Simulation summary

Formula  Space group  Case  Method  Relaxation volume Ω_rel of an interstitial hydrogen atom [Å³]  net cell magnetic moment change ΔM for one added H atom [μ_B]
rock-salt ScN  Fm-3m  interstitial H  DFT-r2SCAN  2.6  0.00